1. Ba₃Mn₂O₉Ti (space group P6₃/mmc): HSE06 calculated band gap 3.56 eV
2. Cl₂INa (space group C2/c), under biaxial strain of +1% in the (001) plane: r²SCAN calculated band gap 1.91 eV
3. Au₅GaSn (space group P4/mmm): HSE06 calculated band gap 0.00 eV
4. AsP₅ (space group Cm): r²SCAN0 calculated band gap 1.50 eV
5. C₁₁H₉FN₂O₂ (space group P-1): HSE06 calculated band gap 4.26 eV
6. BaPdSe₃Y (space group P2₁/m): HSE06 calculated band gap 0.00 eV
7. AgMgSr (space group Pnma): r²SCAN calculated band gap 0.00 eV
8. durangite (AlAsFNaO₄): r²SCAN calculated band gap 4.76 eV
9. KLiWO4 (space group I-4): LDA calculated band gap 4.86 eV
10. AlS₄SrV (space group P4/nbm): evGW@r²SCAN calculated band gap 2.81 eV
11. CoF₈H₂Na₂ (space group C2/m): HSE06 calculated band gap 3.83 eV
12. As₂ORb₂Sc₂ (space group I4/mmm): HSE06 calculated band gap 0.73 eV
13. Ag₂AsO₆Sb (space group Imma): HSE06 calculated band gap 1.48 eV
14. HfGeO₄ (hafnium germanate) (space group I4₁/amd): HSE06 calculated band gap 6.29 eV
15. Cu₂Se₂SiTe₂Zn (space group Fmm2), under uniaxial strain of -1% in the [001] direction: PBEsol calculated band gap 0.00 eV
16. Sc2RuGe2 (space group P4/mbm): HSE06 calculated band gap 0.00 eV
17. Tl5VO5 (space group I-4): DD-r²SCANH with spin-orbit coupling calculated band gap 2.58 eV
18. chalcopyrite copper aluminum selenide: HSE06+D3 calculated band gap 2.48 eV [experimental value: band gap = 2.6 eV]
19. AlF₆InNa₂ (space group R3): HSE06 calculated band gap 4.68 eV
20. InNi₂O₄ (space group R-3m): HSE06 calculated band gap 0.00 eV
21. CaGaGeMn₃ (space group P-6m2): r²SCAN calculated band gap 0.00 eV
22. K₂Li₂O₄Pb (space group C2/m): r²SCAN calculated band gap 2.17 eV
23. Au₂Ba₂Cu (space group C2/m): r²SCAN calculated band gap 0.00 eV
24. Ge₂HfO₈Pb (space group C2/m), lattice parameters set to HfSnGe₂O₈ values: HSE06 calculated band gap 3.12 eV